Simulation summary

compound & symmetry & case & functional & remark & result \\
\hline
HfRhCuZn & I$\bar{4}$m2 & - & DFT-LDA & - & density of states within about 0.2 eV of the Fermi level 0.402 states/eV per atom; mean Fermi velocity 2.509 10⁵ m/s \\
TiVFeCo & F-43m & -0.8% biaxial strain in the (001) plane & DFT (r2SCAN) & - & density of states within about 0.2 eV of the Fermi level 0.770 states/eV per atom; mean Fermi velocity 2.676 10⁵ m/s; spin polarisation near the Fermi level 62.52 %; largest spin moment on one atom 1.508 μB; energy relative to the unstrained cell 1.718 meV/atom; mean in-plane stress, positive in tension -2.479 GPa \\
Ru3AgNi2 & P3m1 & - & DFT (PBEsol) & - & density of states within about 0.2 eV of the Fermi level 1.104 states/eV per atom; spin polarisation near the Fermi level -34.16 %; shear modulus (Hill average) 102.1 GPa; Young's modulus (Hill average) 268.0 GPa; elastic constant C11 437.9 GPa; elastic constant C12 172.1 GPa \\
HfZrVSe$_{6}$ & R3 & - & r2SCAN+D3(BJ) & - & density of states within about 0.2 eV of the Fermi level 0.364 states/eV per atom; spin polarisation near the Fermi level 70.74 %; largest spin moment on one atom 1.467 μB \\
Ru2AgCu3 & Amm2 & - & HISS & - & density of states within about 0.2 eV of the Fermi level 0.589 states/eV per atom \\
V2GaC & R-3m & - & BLYP & - & density of states within about 0.2 eV of the Fermi level 0.633 states/eV per atom; mean Fermi velocity 3.096 10⁵ m/s \\
TaMnTe$_{4}$ & P2/m & - & r2SCAN+rVV10 & - & density of states within about 0.2 eV of the Fermi level 0.386 states/eV per atom; spin polarisation near the Fermi level 54.49 %; largest spin moment on one atom 3.982 μB \\
ScCo5 & P6/mmm & - & DFT (PBEsol) & - & density of states within about 0.2 eV of the Fermi level 1.505 states/eV per atom; spin polarisation near the Fermi level -73.70 %; largest spin moment on one atom 1.478 μB \\
Ta4AuC2As & P-6m2 & - & SCAN & - & density of states within about 0.2 eV of the Fermi level 0.282 states/eV per atom \\
LaErLi$_{2}$Si$_{2}$ & P$\bar{3}$m1 & lattice fixed to that of LaErCu$_{2}$Si$_{2}$ & hybrid DFT (HSE06) & - & density of states within about 0.2 eV of the Fermi level 0.179 states/eV per atom; spin polarisation near the Fermi level 12.61 %; largest spin moment on one atom 3.036 μB \\
TiAl & Cm & - & HISS & - & density of states within about 0.2 eV of the Fermi level 0.309 states/eV per atom \\
Y$_{3}$ScIr$_{4}$(110) surface & P4/mmm & 11.6 Å thin film & DFT (r2SCAN) & doubtful & density of states within about 0.2 eV of the Fermi level 0.805 states/eV per atom \\
CaAg$_{2}$Sn & P4/mmm & - & DFT (PBEsol) & - & density of states within about 0.2 eV of the Fermi level 0.420 states/eV per atom; shear modulus (Hill average) 26.19 GPa; Young's modulus (Hill average) 69.14 GPa; elastic constant C11 96.31 GPa; elastic constant C12 42.26 GPa; elastic constant C13 51.91 GPa \\
CaCuSb$_{2}$ & P4/nmm & - & DFT (PBEsol) & - & density of states within about 0.2 eV of the Fermi level 0.426 states/eV per atom \\
ScHfMo$_{4}$ & F$\bar{4}$3m & P = 2.5 GPa & optB88-vdW & - & density of states within about 0.2 eV of the Fermi level 0.759 states/eV per atom \\
Ba$_{2}$NiHg & R3m & - & r2SCAN+rVV10 & - & density of states within about 0.2 eV of the Fermi level 0.848 states/eV per atom; mean Fermi velocity 3.047 10⁵ m/s \\